Hg₄ZnSe₂Te₃ (I4̄m2, tetragonal) by PBEsol -> conventional cell volume 616.8 Å³, number of formula units Z 2
SnAuPd₂Cu₄ (Amm2, orthorhombic) by PBEsol -> unit cell volume 223.9 Å³, number of formula units Z 2
Ta2RuAu (P4/mmm) by r2SCAN -> unit-cell volume 202.1 Å³, number of formula units Z 3
Zn₃Mg₃S₅Se (P3m1, trigonal) by PET-OMAD-S (machine-learned potential) -> volume of the conventional unit cell (12 atoms) 204.4 Å³
Pd2GaAl (Fm-3m) by PBEsol -> unit-cell volume 226.7 Å³, number of formula units Z 4, volume per atom 14.17 Å³
In₄AsP₂Sb (P4̄2m, tetragonal) by r2SCAN -> unit cell volume 229.1 Å³, number of formula units Z 1
InIrBa (C2/m, monoclinic) by r2SCAN -> conventional cell volume 348.4 Å³, number of formula units Z 4, volume per atom 29.03 Å³
ScLaC₂ (Pm, monoclinic) by r2SCAN+rVV10 -> conventional cell volume (4 atoms) 70.16 Å³, volume per atom 17.54 Å³